Simulation summary

crystal & symmetry & method & result \\
\hline
InAlGa2As4 & #111 & PET-OMat-S (machine-learned potential) & unit cell volume 201.1 Å³; number of atoms in the cell 8 \\
Co3NiH2 & #123 & r2SCAN+rVV10 & unit cell volume 46.56 Å³; number of atoms in the cell 6 \\
NiSi3P4 & I-42m & r²SCAN & unit-cell volume 276.2 Å³; number of formula units Z 2; volume per atom 17.26 Å³ \\
Cs2HgI2Br2 & #11 & r2SCAN+rVV10 & cell volume (14 atoms) 597.2 Å³ \\